DFT results

formula  symmetry  theory  remark  total spin moment [μB per formula unit]
GaSmSe2  Pm  HSE06 hybrid DFT  another spin order may be lower  5.13
InCoRhTi  I-4m2  OFR2  -  0.00